Computed values

compound	space group	functional	remark	result
cubic Mg-Ti-Zn compound MgTiZn$_{2}$	Fm$\bar{3}$m	PET-MAD-S 1.6 (machine-learned potential)	-	cell volume 255.0 Å³; number of formula units Z 4; volume per atom 15.94 Å³
ScTiSn	I4/mmm	DFT-r2SCAN	-	unit cell volume (12 atoms) 261.5 Å³
trigonal zinc gallium vanadium oxide (ZnGa$_{8}$V$_{7}$O$_{24}$)	P$\bar{3}$m1	r²SCAN+U	-	cell volume 414.0 Å³; number of atoms in the cell 40
orthorhombic CaAg$_{2}$SiS$_{4}$	I222	DFT-r2SCAN	-	cell volume V 339.8 Å³; number of atoms in the cell 16
rhombohedral KSnSbAs$_{2}$	R3m	DFT-HSE06	-	volume of the unit cell (hexagonal axes, 15 atoms) 434.2 Å³
hexagonal tantalum indium selenide (TaInSe$_{2}$)	P$\bar{6}$m2	PET-OMAD-S (machine-learned potential)	-	unit cell volume (4 atoms) 91.51 Å³; volume per atom 22.88 Å³
rhombohedral GaAl$_{4}$P$_{4}$Bi	R3m	PET-OMAD-S (machine-learned potential)	-	unit cell volume (hexagonal axes, Z = 3) 666.8 Å³
cubic zirconium dodecaboride	Fm$\bar{3}$m	HISS	-	cell volume (Z = 4) 395.3 Å³; volume per atom 7.603 Å³
orthorhombic Ge$_{4}$SnS$_{3}$Se$_{2}$	Imm2	DFT-r2SCAN	doubtful: it relaxed to a cell whose proportions differ from the given one's by over 8%	unit cell volume 459.5 Å³; number of formula units Z 2
cubic chromium nickel sulfide (CrNi$_{3}$S$_{4}$)	P$\bar{4}$3m	BEEF-vdW	-	volume of the conventional unit cell (8 atoms) 145.0 Å³
tetragonal Mg-Zn-Ga compound Mg$_{4}$ZnGa	I422	PET-OMat-S (machine-learned potential)	-	unit-cell volume (12 atoms) 242.8 Å³; volume per atom 20.23 Å³
cubic cobalt indium nitride (Co$_{3}$InN)	Pm$\bar{3}$m	DFT-PBEsol	-	volume of the conventional unit cell 54.50 Å³; number of formula units Z 1
chalcopyrite cadmium germanium arsenide	-	DFT-r2SCAN	-	unit-cell volume 405.0 Å³; number of atoms in the cell 16
trigonal Ta$_{2}$Mo$_{4}$CN$_{5}$	P3m1	DFT-r2SCAN	-	conventional cell volume (12 atoms) 124.5 Å³
LaPdBi	F-43m	BEEF-vdW	-	volume of the unit cell (12 atoms) 345.2 Å³
zirconium tantalum germanide (ZrTaGe2)	Pmm2, No. 25	DFT-PBEsol	-	cell volume 70.67 Å³; number of formula units Z 1